Computed values

Within r²SCAN, Ga2In2Au4Sr3 (P-3m1, No. 164) is found to have a ρλ along the worst axis of 22.3 ×10⁻¹⁶ Ω m².
Within PBEsol, Cd6Na3Rb3AsP5 (P31m, No. 157) (remark: doubtful: the gap is so narrow that the bands may be inverted) is found to have a harmonic average of the effective mass of holes over crystal directions of 0.069 mₑ.
Within HSE06 with independent particles, VGaO4 (I-4, No. 82) is found to have an Abbe number ν_d calculated with HSE06 bands of 26.5 and a HSE06 high-frequency dielectric constant in the independent-particle approximation of 2.70.
CuNaF2 (R-3m, No. 166) was studied in mBEEF (remark: doubtful), where its harmonic average of the effective mass of holes over crystal directions equals 6.621 mₑ.
Within r2SCAN shifted to the HSE06 gap, Li3SbS4 (I-42m) is found to have a real part of the refractive index at 589 nm with the electric field perpendicular to c of 2.20 and a refractive index for 589 nm light polarised parallel to the c-axis of 2.24.
N-type carriers in UCdSr2O6 (P21/c, No. 14) was studied in HSE06 with spin–orbit coupling (remark: The electrons are so heavy that they may hop rather than move in bands, which the calculation assumes), where its Seebeck coefficient α for a doping density of 1e+18/cm³ at room temperature equals -802 uV/K, its Seebeck coefficient α for a doping density of 1e+19/cm³ at room temperature equals -603 uV/K, its Seebeck coefficient α for a doping density of 1e+20/cm³ at room temperature equals -404 uV/K and its Seebeck coefficient α for a doping density of 1e+21/cm³ at room temperature equals -200 uV/K.
SnPd2LaSb (P4/nmm, No. 129) was studied in r²SCAN, where its average Bader volume per La atom equals 23.3 Å³, its average Bader volume per Pd atom equals 21.6 Å³, its average Bader volume per Sn atom equals 22.6 Å³ and its average Bader volume per Sb atom equals 24.3 Å³.
Within r2SCAN+D3(BJ)-ATM, a 2D sheet of GeAsSe (C2/m, No. 12) (3 layers) is found to have a surface EA of 4.21 eV.
Bi6ZrO16P2 (C2, No. 5) was studied in r²SCAN, where its electron Fröhlich coupling constant equals 2.63, its polaronic binding energy of a conduction electron equals 128 meV, its polaron effective mass m*_p (electron) equals 1.0 mₑ, its hole Fröhlich parameter α_h equals 5.38, its hole-polaron binding energy E_b equals 271 meV and its effective LO phonon energy ħω_LO equals 47 meV.
Within PBEsol, Al4In2P3As3 (P3m1, No. 156) (+2% biaxial strain in the (0001) plane) (remark: without LO-TO splitting) is found to have a highest-frequency Γ mode without LO–TO splitting of 441 cm^-1.
C on Si's site in FeSi2 (Cmce) (site 16g at 0.13 0.04 0.73) was studied in r2SCAN with HSE06 band edges, where its spectral width of the emission at room temperature (e⁻ capture, initial q = +1) equals 0.27 eV.
Mg2Pt (I4/mcm) was studied in r²SCAN, where its resistivity temperature coefficient α at room temperature equals 0.37 % per K, its ρ(77 K) equals 1.6 μΩ-cm, its 8 nm wire resistivity at room temperature along the best of three axes equals 37 μΩ-cm, its current-weighted electron mean free path at room temperature equals 22 nm, its transport relaxation time τ_tr (Drude model, 300 K) equals 23 fs and its electronic part of the thermal conductivity at room temperature derived from the electrical resistivity via the W–F law equals 69 W/m-K.
AlZrMn2 (Fm-3m, No. 225) was studied in r²SCAN, where its wavelength of the dip in reflectivity equals 480 nm and its reflectance at the dip minimum equals 38 %.
Within r2SCAN+rVV10, alpha-ZnK2Br4 is found to have a principal EFG component V_zz at the Zn site of 0.53 ×10²¹ V/m², a η_Q(Zn) of 0.73, a magnitude of e²qQ/h at the Zn site of 1.56 MHz and a highest-frequency Zn NQR line of 0.430 MHz.
Within r²SCAN, Ag3F4 (P63/m, No. 176) is found to have a net magnetic moment μ of 0.14 μ_B/atom.
AlZnPO (Pca21, No. 29) was studied in r²SCAN, where its CBM effective mass equals 0.26 mₑ.
Within r2SCAN+rVV10, NH4V3O8 (P21/m, No. 11) is found to have a formation energy per atom of -1.89 eV per atom.
tetragonal CdGeAs2 (101) covered by benitoite-type BaTiSi3O9 (0001) was studied in r2SCAN+rVV10, where its smallest cross-interface atomic separation equals 2.21 Å.
FeV2 (P-3m1, No. 164) was studied in PET-OMat-S (machine-learned potential), where its Hill shear modulus equals 85.59 GPa, its polycrystalline Young's modulus (Hill) equals 224.3 GPa, its elastic stiffness c11 equals 302.6 GPa, its elastic stiffness c12 equals 133.9 GPa, its elastic stiffness c13 equals 153.5 GPa and its elastic stiffness c33 equals 289.7 GPa.
TaCaSbO6 (P-31c, No. 163) was studied in r²SCAN, where its vibrational free energy F_vib at T = 50 K equals 69 meV per atom, its vibrational free energy F_vib at T = 100 K equals 68 meV per atom, its vibrational free energy F_vib at T = 200 K equals 59 meV per atom, its vibrational free energy F_vib at T = 298 K equals 42 meV per atom, its vibrational free energy F_vib at T = 600 K equals -42 meV per atom and its vibrational free energy F_vib at T = 1000 K equals -210 meV per atom.
Within r²SCAN, Ag3Mn3VS8 (R-3m) is found to have a net magnetic moment μ of 0.87 μ_B/atom.
The (101) surface of ScAg3 (I4/mmm) was studied in r²SCAN, where its work function φ equals 4.18 eV.
Mn3Rb2CsCl9 (R-3m, No. 166) was studied in r2SCAN+U+rVV10, where its Neel temperature equals 67 K, its T_MF equals 130 K, its Weiss temperature equals -139 K, its width of the magnon spectrum equals 14 meV, its max. magnon speed equals 5.8 km/s and its minimum magnon velocity v_min equals 3.5 km/s.
Within r²SCAN, a (11-20)-oriented surface of HfLa2MgO6 (R-3, No. 148) (5.7 Å film) is found to have a surface ionization potential of 5.74 eV.
EuCuTeF (P4/nmm) was studied in r2SCAN shifted to the HSE06 gap, where its long-wavelength refractive index equals 2.56, its electronic contribution to the dielectric constant equals 6.54, its RI at 589 nm equals 2.80, its Δn (long-wavelength limit) equals 0.112, its birefringence (λ = 589 nm) equals 0.143 and its direct absorption onset at α = 1 μm⁻¹ equals 2.46 eV.
Within r²SCAN, monazite-type LaAsO4 (P21/c) is found to have an effective electron mass at 3° to the a* axis of 0.56 mₑ, an electron mass parallel to the b-axis of 0.59 mₑ and an electron effective mass at 3° from the c axis of 0.63 mₑ.
AgK2RbO2 (Pnnm, No. 58) was studied in HSE06, where its calculated smallest direct gap equals 3.13 eV and its calculated fundamental gap including spin–orbit effects equals 3.00 eV.
Within r2SCAN with HSE06 band edges, the In self-interstitial in NbInO4 (C2/m, No. 12) (remark: further charges may be stable) is found to have a (3+/1+) transition level above the valence band of 2.75 eV and a (3+/1+) transition level below the conduction band of 2.30 eV.
Within r²SCAN, GaIn6Mg12 (R-3, No. 148) is found to have an average QTAIM charge of Mg of 1.23 e, an average QTAIM charge of In of -2.12 e and an average QTAIM charge of Ga of -2.03 e.
Within HSE06 with spin-orbit coupling where it matters, at 300 K, SrCdPF (P4/nmm) is found to have a m*_DOS,h (HSE06) of 2.24 mₑ.
Within r2SCAN+rVV10, SrRaAs6 (Cm, No. 8) is found to have an As–As nearest-neighbor distance of 2.43 Å, a first-neighbor distance r(Sr–As) of 3.18 Å and a first-neighbor distance r(Ra–As) of 3.29 Å.
Antisite Cd on the S sublattice in BeCdS2 (I-42d, No. 122) (in the growth that favours it most) was studied in r2SCAN with HSE06 band edges, where its ΔE_f(q = +2) with the Fermi energy at the VBM equals -1.15 eV, its ΔE_f(q = +1) with the Fermi energy at the VBM equals 1.04 eV, its ΔE_f(q = 0) with the Fermi energy at the VBM equals 3.55 eV, its ΔE_f(q = -1) with the Fermi energy at the VBM equals 6.81 eV, its ΔE_f(q = -2) with the Fermi energy at the VBM equals 10.29 eV and its ΔE_f(q = -3) with the Fermi energy at the VBM equals 14.49 eV.